{"compound": "TlGeS2", "space_group": "Pnma", "system": "Br on S's site, site 4c at 0.01 0.25 0.92", "method": "r²SCAN+rVV10 with HSE06 band edges", "(+1/−1) level relative to the valence band maximum [eV]": 1.24, "(+1/−1) level's depth below the conduction band minimum [eV]": 0.87}
{"compound": "Zn₂GeSiN₄", "space_group": "No. 4", "system": "V_Zn center, site 2a at 0.08 0 0.37", "method": "r²SCAN with HSE06 band edges", "remark": "further charges may be stable", "(−1/−2) level relative to the valence band maximum [eV]": 1.71, "(−1/−2) level's depth below the conduction band minimum [eV]": 2.45}
{"compound": "In3AsP2", "space_group": "Cc", "system": "interstitial H", "method": "DD-RSH-CAM", "(+1/0) level relative to the valence band maximum [eV]": 1.12, "(+1/0) level's depth below the conduction band minimum [eV]": 0.00}
{"compound": "Sr3MgPtO6", "space_group": "R-3c", "system": "F on O's site", "method": "DFT-HSE06", "(+1/0) level relative to the valence band maximum [eV]": 2.16, "(+1/0) level's depth below the conduction band minimum [eV]": 2.33, "(0/−1) level relative to the valence band maximum [eV]": 2.51, "(0/−1) level's depth below the conduction band minimum [eV]": 1.98}
{"compound": "CaBi₂HfO₆", "space_group": "No. 146", "system": "Sn_Bi center, site 3a at 0 0 0.71", "method": "r²SCAN with HSE06 band edges", "(+1/−1) level relative to the valence band maximum [eV]": 2.28, "(+1/−1) level's depth below the conduction band minimum [eV]": 2.00}
{"compound": "cubic perovskite CsCaF₃", "system": "V_F center", "method": "DD-RSH-CAM", "(+1/0) level relative to the valence band maximum [eV]": 9.53, "(+1/0) level's depth below the conduction band minimum [eV]": 3.37, "(0/−1) level relative to the valence band maximum [eV]": 11.34, "(0/−1) level's depth below the conduction band minimum [eV]": 1.56}
{"compound": "LiTiF₅", "space_group": "No. 15", "system": "Pm_Li center", "method": "r²SCAN with HSE06 band edges", "remark": "further charges may be stable; 4f levels left out", "(+2/+1) level relative to the valence band maximum [eV]": 5.11, "(+2/+1) level's depth below the conduction band minimum [eV]": 1.27}
{"compound": "Mg4TeSe2S", "space_group": "P-4m2", "system": "Mg vacancy, site 2g at 0 0.5 0.15", "method": "DD-RSH-CAM", "(−1/−2) level relative to the valence band maximum [eV]": 2.12, "(−1/−2) level's depth below the conduction band minimum [eV]": 1.52}
{"compound": "Mg6SeS5", "space_group": "C2/m", "system": "interstitial Mg", "method": "DFT-HSE06", "remark": "further charges may be stable", "(+2/+1) level relative to the valence band maximum [eV]": 2.91, "(+2/+1) level's depth below the conduction band minimum [eV]": 0.63}
{"compound": "α-GaN", "system": "Mn_Ga center", "method": "DFT-r2SCAN", "(+2/+1) level relative to the valence band maximum [eV]": 0.38, "(+1/0) level relative to the valence band maximum [eV]": 0.81, "(0/−1) level relative to the valence band maximum [eV]": 1.42, "experimental value": "GaN (P63mc): defect level above the valence band = 1.8 eV (for Mn, acceptor ionization energy)"}
{"compound": "ZnTe", "space_group": "F-43m", "system": "interstitial Ta", "method": "DD-RSH-CAM", "(+2/+1) level relative to the valence band maximum [eV]": 1.66, "(+2/+1) level's depth below the conduction band minimum [eV]": 1.14, "(+1/0) level relative to the valence band maximum [eV]": 2.20, "(+1/0) level's depth below the conduction band minimum [eV]": 0.60, "(0/−1) level relative to the valence band maximum [eV]": 2.68, "(0/−1) level's depth below the conduction band minimum [eV]": 0.13}
{"compound": "Sr₂CoTaO₆", "space_group": "No. 225", "system": "Co_Ta center", "method": "r²SCAN with HSE06 band edges", "remark": "further charges may be stable", "(0/−1) level relative to the valence band maximum [eV]": 0.62, "(0/−1) level's depth below the conduction band minimum [eV]": 3.36, "(−1/−2) level relative to the valence band maximum [eV]": 2.12, "(−1/−2) level's depth below the conduction band minimum [eV]": 1.86, "(−2/−3) level relative to the valence band maximum [eV]": 2.86, "(−2/−3) level's depth below the conduction band minimum [eV]": 1.12}
{"compound": "Zn₄BeS₅", "space_group": "No. 119", "system": "N_S center, site 4f at 0 0.5 0.04", "method": "DFT-HSE06", "remark": "further charges may be stable", "(+1/−1) level relative to the valence band maximum [eV]": 0.23, "(+1/−1) level's depth below the conduction band minimum [eV]": 3.52}
{"compound": "beta-PbTeO₃", "system": "Pb_Te center", "method": "DD-RSH-CAM", "(+2/+1) level relative to the valence band maximum [eV]": 1.02, "(+2/+1) level's depth below the conduction band minimum [eV]": 3.57, "(+1/0) level relative to the valence band maximum [eV]": 1.14, "(+1/0) level's depth below the conduction band minimum [eV]": 3.45, "(0/−2) level relative to the valence band maximum [eV]": 2.03, "(0/−2) level's depth below the conduction band minimum [eV]": 2.56}
{"compound": "MgAl₂S₄", "space_group": "No. 166", "system": "V_Mg center", "method": "DFT-HSE06", "remark": "further charges may be stable", "(+2/0) level relative to the valence band maximum [eV]": 0.43, "(+2/0) level's depth below the conduction band minimum [eV]": 2.56, "(0/−2) level relative to the valence band maximum [eV]": 1.18, "(0/−2) level's depth below the conduction band minimum [eV]": 1.80}
{"compound": "Y₂ZnO₄", "space_group": "No. 12", "system": "N_O center, site 4i at 0.25 0 0.37", "method": "DFT-HSE06", "(0/−1) level relative to the valence band maximum [eV]": 1.65, "(0/−1) level's depth below the conduction band minimum [eV]": 2.98}
{"compound": "BaZn(CO₃)F₂", "space_group": "No. 176", "system": "Cl_O center", "method": "DFT-HSE06", "remark": "further charges may be stable", "(+1/−1) level relative to the valence band maximum [eV]": 4.73, "(+1/−1) level's depth below the conduction band minimum [eV]": 2.42}
{"compound": "wolframite-type GaTaO₄", "system": "N_O center, site 4g at 0.27 0.39 0.42", "method": "DFT-HSE06", "(+3/+2) level relative to the valence band maximum [eV]": 1.23, "(+3/+2) level's depth below the conduction band minimum [eV]": 3.96, "(0/−1) level relative to the valence band maximum [eV]": 2.26, "(0/−1) level's depth below the conduction band minimum [eV]": 2.93}
{"compound": "ordered In₀.₅Al₀.₅N", "space_group": "No. 26", "system": "N_Al center", "method": "r²SCAN with HSE06 band edges", "(+1/0) level relative to the valence band maximum [eV]": 1.48, "(+1/0) level's depth below the conduction band minimum [eV]": 1.02, "(0/−2) level relative to the valence band maximum [eV]": 2.44, "(0/−2) level's depth below the conduction band minimum [eV]": 0.07}
{"compound": "ZnSO4", "space_group": "Pnma", "system": "O vacancy, site 8d at 0.12 0.07 0.33", "method": "r²SCAN with HSE06 band edges", "remark": "further charges may be stable; By its imaginary polar vibration the perfect crystal would distort at 0 K, and these numbers are for the undistorted form", "(+2/0) level relative to the valence band maximum [eV]": 2.08, "(+2/0) level's depth below the conduction band minimum [eV]": 4.16}
{"compound": "KNaTe", "space_group": "No. 62", "system": "Naᵢ center", "method": "DFT-HSE06", "(+1/0) level relative to the valence band maximum [eV]": 2.84, "(+1/0) level's depth below the conduction band minimum [eV]": 0.06}
{"compound": "MgAl₂O₄ spinel", "space_group": "No. 227", "system": "V_O center", "method": "DD-RSH-CAM", "remark": "further charges may be stable", "(+2/+1) level relative to the valence band maximum [eV]": 5.01, "(+2/+1) level's depth below the conduction band minimum [eV]": 4.29, "(+1/0) level relative to the valence band maximum [eV]": 5.66, "(+1/0) level's depth below the conduction band minimum [eV]": 3.64}
{"compound": "sinoite (Si₂N₂O)", "system": "C_N-N_O associate", "method": "DFT-HSE06", "(+2/+1) level relative to the valence band maximum [eV]": 0.20, "(+2/+1) level's depth below the conduction band minimum [eV]": 6.41, "(+1/0) level relative to the valence band maximum [eV]": 0.85, "(+1/0) level's depth below the conduction band minimum [eV]": 5.76, "(0/−1) level relative to the valence band maximum [eV]": 2.25, "(0/−1) level's depth below the conduction band minimum [eV]": 4.35}
{"compound": "ordered Hf₀.₅Ti₀.₅O₂", "space_group": "No. 2", "system": "Cl_O center, site 2i at 0.22 0.08 0.88", "method": "DFT-HSE06", "(+1/0) level relative to the valence band maximum [eV]": 3.84, "(+1/0) level's depth below the conduction band minimum [eV]": 1.12}